Cs2LiInAs2 (Ibam, orthorhombic) by r2SCAN+rVV10 → nearest neighbours (In–As) 2.71 Å, nearest neighbours (Li–As) 2.81 Å, nearest neighbours (Cs–As) 3.59 Å
Cr4Ga (I4/m) by r2SCAN meta-GGA → nearest neighbours (Cr–Cr) 2.56 Å, nearest neighbours (Cr–Ga) 2.62 Å
KLuBeSe3 (Cmcm, orthorhombic) by r2SCAN+rVV10 → nearest neighbours (Be–Se) 2.22 Å, nearest neighbours (Lu–Se) 2.77 Å, nearest neighbours (K–Se) 3.29 Å
C10H10S8 (P-1, triclinic) by r2SCAN+rVV10 → nearest neighbours (C–H) 1.09 Å, nearest neighbours (C–C) 1.35 Å, nearest neighbours (C–S) 1.74 Å
La6Mg2CoN (I4/m, tetragonal) by r2SCAN meta-GGA → nearest neighbours (La–N) 2.54 Å, nearest neighbours (La–Co) 2.64 Å, nearest neighbours (La–Mg) 3.52 Å
Tl3V2Br9 (P6_3/mmc, hexagonal) by r2SCAN+U+rVV10 → nearest neighbours (V–Br) 2.46 Å, nearest neighbours (Tl–Br) 3.39 Å
C4H6FO6Tb (C2/m) by r2SCAN+rVV10 → nearest neighbours (H–O) 0.98 Å, nearest neighbours (H–C) 1.09 Å, nearest neighbours (C–O) 1.25 Å, nearest neighbours (Tb–F) 2.23 Å
Ni5PtZn6 (Cmmm, orthorhombic) by r2SCAN meta-GGA → nearest neighbours (Ni–Zn) 2.46 Å, nearest neighbours (Pt–Zn) 2.57 Å
CuAu14Zn (Amm2, orthorhombic) by r2SCAN meta-GGA → nearest neighbours (Au–Zn) 2.75 Å, nearest neighbours (Cu–Au) 2.75 Å, nearest neighbours (Au–Au) 2.83 Å
AgTiMoO6 (P1) by r2SCAN meta-GGA → nearest neighbours (Mo–O) 1.77 Å, nearest neighbours (Ti–O) 1.83 Å, nearest neighbours (Ag–O) 2.14 Å
BaMn3(CO3)4 (R32, rhombohedral) by r2SCAN+U → nearest neighbours (C–O) 1.28 Å, nearest neighbours (Mn–O) 2.12 Å, nearest neighbours (Ba–O) 2.62 Å
TlSbO3 (P6_322, hexagonal) by r2SCAN+rVV10 → nearest neighbours (Sb–O) 2.00 Å, nearest neighbours (Tl–O) 2.54 Å
Pt3Sn2Bi (Cmcm, orthorhombic) by r2SCAN meta-GGA → nearest neighbours (Pt–Sn) 2.72 Å, nearest neighbours (Pt–Pt) 2.76 Å, nearest neighbours (Pt–Bi) 2.81 Å
Pb3Fe2(PO4)4 (P2_1/c, monoclinic) by r2SCAN+U → nearest neighbours (P–O) 1.52 Å, nearest neighbours (Fe–O) 1.99 Å, nearest neighbours (Pb–O) 2.39 Å
CsRbS (P4/nmm) by r2SCAN+rVV10 → nearest neighbours (Rb–S) 3.35 Å, nearest neighbours (Cs–S) 3.48 Å
RbV4Cl11 (Pmma) by r2SCAN+U+rVV10 → nearest neighbours (V–Cl) 2.40 Å, nearest neighbours (Rb–Cl) 3.53 Å
Cr2FeGeN (Pmm2, orthorhombic) by r2SCAN meta-GGA → nearest neighbours (Fe–N) 1.91 Å, nearest neighbours (Cr–N) 1.97 Å, nearest neighbours (Cr–Ge) 2.65 Å
ZrSiAs (Pnma, orthorhombic) by r2SCAN meta-GGA → nearest neighbours (Si–Si) 2.46 Å, nearest neighbours (Si–As) 2.65 Å, nearest neighbours (Zr–As) 2.77 Å
PdSeS (P3m1, trigonal) by r2SCAN+rVV10 → nearest neighbours (Pd–S) 2.43 Å, nearest neighbours (Pd–Se) 2.49 Å
WO2Br2 (tungsten(VI) dioxydibromide) (Cc, monoclinic) by r2SCAN+rVV10 → nearest neighbours (W–O) 1.76 Å, nearest neighbours (W–Br) 2.46 Å
TlMgNpBr6 (P-31c, trigonal) by r2SCAN+rVV10 → nearest neighbours (Mg–Br) 2.68 Å, nearest neighbours (Np–Br) 2.90 Å, nearest neighbours (Tl–Br) 3.26 Å
SrCaGa (Pnma, orthorhombic) by r2SCAN meta-GGA → nearest neighbours (Ca–Ga) 3.17 Å, nearest neighbours (Sr–Ga) 3.28 Å
Li2MnRhO6 (C2, monoclinic) by r2SCAN meta-GGA → nearest neighbours (Mn–O) 1.86 Å, nearest neighbours (Rh–O) 1.92 Å, nearest neighbours (Li–O) 2.04 Å
CsYCoSe3 (Cmcm, orthorhombic) by r2SCAN+rVV10 → nearest neighbours (Co–Se) 2.41 Å, nearest neighbours (Y–Se) 2.84 Å, nearest neighbours (Cs–Se) 3.59 Å
ScRh3In2 (P-3m1, trigonal) by r2SCAN meta-GGA → nearest neighbours (Rh–In) 2.75 Å, nearest neighbours (Sc–Rh) 2.76 Å
HfZr2Pt9 (P4/mmm, tetragonal) by r2SCAN meta-GGA → nearest neighbours (Hf–Pt) 2.83 Å, nearest neighbours (Pt–Pt) 2.83 Å, nearest neighbours (Zr–Pt) 2.84 Å
YV2B6 (P6/mmm) by r2SCAN meta-GGA → nearest neighbours (B–B) 1.69 Å, nearest neighbours (V–B) 2.45 Å, nearest neighbours (Y–B) 2.50 Å
Cs5CuP2 (P6_3/mmc, hexagonal) by r2SCAN+rVV10 → nearest neighbours (Cu–P) 2.22 Å, nearest neighbours (Cs–P) 3.49 Å, nearest neighbours (Cs–Cu) 3.52 Å
Ba3VO6 (Cmc2_1, orthorhombic) by r2SCAN meta-GGA → nearest neighbours (V–O) 1.71 Å, nearest neighbours (Ba–O) 2.52 Å
Pb2MnCl6 (P4_2/mnm, tetragonal) by r2SCAN+U+rVV10 → nearest neighbours (Mn–Cl) 2.54 Å, nearest neighbours (Pb–Cl) 2.87 Å
Mg2ZnS3 (Cc, monoclinic) by r2SCAN meta-GGA → nearest neighbours (Zn–S) 2.35 Å, nearest neighbours (Mg–S) 2.44 Å
CoAuSnSe3 (Cmcm, orthorhombic) by r2SCAN meta-GGA → nearest neighbours (Co–Se) 2.42 Å, nearest neighbours (Au–Se) 2.49 Å, nearest neighbours (Sn–Se) 2.72 Å